DFT results

At the r2SCAN level, Ba2NbN3 (C2/c) shows an energy above hull of 0.0 meV/atom, a cohesive energy of 5.40 eV/atom and a density of 5.62 g/cm³. According to HSE06 + SOC, Mg2Ge2As3P (C2) has a undoped Seebeck coefficient (best conducting, 900 K) of -107 μV/K, a undoped Seebeck coefficient (second, 900 K) of -318 μV/K and a undoped Seebeck coefficient (third, 900 K) of -317 μV/K.